Computed values

BaPtSbGe2 (space group Fmm2)
functional: r²SCAN
cell volume per atom: 23.7 A^3/atom

Bi(BF$_4$)$_3$ (space group P6$_3$/m)
functional: r²SCAN
average frequency weighted by the Bi partial VDOS: 97 cm-1
average frequency weighted by the B partial VDOS: 884 cm-1
average frequency weighted by the F partial VDOS: 348 cm-1

barium hexafluoropalladate (BaPdF$_6$) (space group R$\bar{3}$m)
functional: r²SCAN
ratio of bulk modulus to shear modulus: 2.29
P-wave velocity V$_P$: 4.19 km/s
S-wave velocity V$_S$: 2.20 km/s
Debye velocity: 2.46 km/s
Debye temperature θ$_D$: 301 K
minimum lattice thermal conductivity κ$_{min}$: 0.81 W/(m·K)

Pb$_2$Y$_2$O$_7$ (space group Fd$\bar{3}$m)
functional: r²SCAN
effective mass of electrons: 0.35 m_e

Ca2MnPtO6 (space group C2/m)
functional: r²SCAN+U
magnetic moment per atom: 0.00 μ_B/atom

YAg$_3$Te$_3$ (space group R$\bar{3}$)
functional: r²SCAN+rVV10
modulus of elasticity in shear: 17.8 GPa
elastic modulus: 47.0 GPa
Poisson ratio: 0.32
theoretical density: 6.97 g/cm3
inverse volume compressibility: 42.8 GPa
universal anisotropy index A^U: 0.25

Na3Fe(CO3)(PO4) (space group P21/m)
functional: r²SCAN+U
magnetic moment per atom: 0.00 μ_B/atom

Mg$_2$ZrSn (space group P4/mmm)
functional: r²SCAN
mean Bader charge on magnesium atoms: 1.34 e
mean Bader charge on zirconium atoms: -0.32 e
mean Bader charge on tin atoms: -2.35 e

CuScS$_2$ (space group P3m1)
functional: GW (G0W0@r²SCAN)
VBM quasiparticle weight Z: 0.72
QP renormalization factor Z$_{CBM}$: 0.73

Cu2O (space group Fm-3m)
functional: sX-LDA
computed band-gap energy: 0.00 eV
experimental value: Cu2O (Pn-3m): band gap 2.0 eV (0 K)

Y$_4$PtTe$_3$ (space group Cmmm)
functional: r²SCAN+rVV10
elastic stiffness constant C$_{11}$: 99.1 GPa
elastic stiffness constant C$_{12}$: 29.6 GPa
elastic stiffness constant C$_{13}$: 60.2 GPa
elastic stiffness constant C$_{22}$: 129 GPa
elastic stiffness constant C$_{23}$: 22.2 GPa
elastic stiffness constant C$_{33}$: 109 GPa

TbNi(SO₄)(OH)₃ (space group P2₁2₁2₁, No. 19)
functional: r²SCAN+U
m$_e$* (DOS): 21 m_e
N$_C$ (300 K): 2.5e+21 cm^-3
energy offset of the next same-spin conduction band: 0.00 eV
absolute energy difference between the majority- and minority-spin conduction band edges: 0.60 eV
effective mass (holes): 6.2 m_e
valence-band density-of-states effective mass: 5.7 m_e

La$_2$PdAs$_2$ (space group P6$_3$/mmc), (10$\bar{1}$3) surface plane
functional: r²SCAN
γ$_{surf}$: 1.02 J/m^2

CuAsTe (space group Pnma)
functional: r²SCAN
modulus of elasticity in shear: 23 GPa
elastic modulus: 61.1 GPa

rhenium nitride tetrachloride (ReNCl$_4$) (space group I4)
functional: r²SCAN+rVV10
formation energy per atom: -0.65 eV atom⁻¹

Hf$_6$Zr$_8$Pd$_7$ (space group I4/mmm)
functional: GGA-PBEsol
cell volume per atom: 19.1 A^3/atom

Ta$_4$WCr (space group P4/mmm), neutral Cr-site vacancy, supercell size: 24 atoms
functional: r²SCAN
near-Fermi-level density of states (DOS, window half-width ≈ 0.4 eV): 0.971 states/eV per atom

vertical bismuth oxybromide/In2Se3-tet heterostructure of monolayers
functional: r²SCAN+rVV10 with HSE06 band edges
remark: this method failed a lab check: barrier for holes
VBM of In$_2$Se$_3$-tet relative to BiOBr: 2.467 eV

Mg2NbN3 (space group C2/c), Ti on Nb's site
functional: r²SCAN with HSE06 band edges
remark: further charges may be stable
unpaired-electron count n$_{unp}$ at a net charge of 0: 1
unpaired-electron count n$_{unp}$ at a net charge of -1: 0.00

CoNi$_3$Si$_4$ (space group Pm)
functional: r²SCAN+DMFT at 600 K with a fixed double counting
share of the density of states projected onto magnetic ions at the poorer gap edge in dynamical mean-field theory (0 if there is no gap or a wide band sets it): 0.00 %

La$_3$Ag$_9$Zn$_2$ (space group Immm)
functional: r²SCAN
V$_{zz}$(Zn): 3.25 ×10²¹ V/m²
zinc electric field gradient (EFG) asymmetry parameter: 0.46
modulus of the zinc nuclear quadrupole coupling e²Qq/h: 9.58 MHz
highest-frequency Zn NQR line: 2.77 MHz

CaIr2Ga9 (space group P6/mmm)
functional: r²SCAN
plasma energy: 3.14 eV
root mean square (RMS) electron velocity on the Fermi surface: 7.00 ×10⁵ m/s
bulk resistivity × electron mean free path: 35.5 ×10⁻¹⁶ Ω m²
lowest plasma frequency ω$_p$: 2.99 eV
maximum plasma energy ħω_p: 3.43 eV
best-axis ρλ: 30.4 ×10⁻¹⁶ Ω m²

Zn$_2$GaCr$_3$Se$_8$ (space group R$\bar{3}$m)
functional: r²SCAN shifted to the HSE06 gap
computed absorption onset relative to the band gap: 0.19 eV
direct absorption onset at α = 10 μm⁻¹: 2.17 eV
linear absorption coefficient (direct transitions, 589 nm): 5.5 per μm
theoretical maximum power conversion efficiency of a 0.5 μm thick solar cell from direct absorption: 25.4 %

RbTlO (space group C2/m), (100) surface
functional: band alignment in G0W0 (on r²SCAN's bands)
E$_{vac}$ − E$_{VBM}$ at the G0W0 level: 4.35 eV
surface EA (G0W0): 1.85 eV